DFT results

VASP (LAK) gives AlIn₃As₄ on AlGa₃Sb₄ (ε = −0.5%) with cation-first stacking (remark: positive if it keeps its carrier in the second material) a valence band offset of 0.656 eV and a CBM offset of -0.473 eV.
r²SCAN+rVV10 gives BaCuSb [P63/mmc] a net magnetic moment μ of 0.00 μ_B/atom.
LDA predicts that rhombohedral KCu₄AsSe [No. 160] has a V/N of 16.8 Å3/atom.
VASP (PBE, k-mesh) gives OV⁰ in 3C-SiC at (+2, +2, −1)% strain a photon energy of the ZPL of 0.8962 eV, a Huang-Rhys (HR) factor S of 0.915 and a projection of the Stark dipole onto the z axis of -1.15 D.